film of Li3NbO4(110) on Ge3N4(10-10) by r2SCAN+rVV10 with HSE06 band edges → valence band step from Ge3N4 to Li3NbO4 -1.84 eV, conduction band step from Ge3N4 to Li3NbO4 -0.184 eV